Simulation summary

When Ca2CuO3 [Immm] (at 10 GPa) is calculated with r²SCAN, the longest Ca bond length in the first coordination shell is 2.433 Å and the volumetric strain is -6.929 %.